Simulation summary

ZnGePSb (space group Cc) by PET-OMat-S (machine-learned potential) → unit cell volume (Z = 4) 393.7 Å³